Computed values

r2SCANh run on indium gallium aluminum nitride In7Ga24AlN32 [P-43m, No. 215] finished: volume of the conventional unit cell (Z = 1) = 773.8 Å³
DFT (r2SCAN) run on Y-Rh-Sn compound YRh3Sn2 [P6mm, No. 183] finished: unit cell volume (Z = 1) = 117.9 Å³
DFT (r2SCAN) run on α-cesium hydrogen difluoride finished: unit-cell volume (16 atoms) = 292.3 Å³
DFT (r2SCAN) run on Fe5Rh3O12 [P1] finished: unit-cell volume (20 atoms) = 205.8 Å³, volume per atom = 10.29 Å³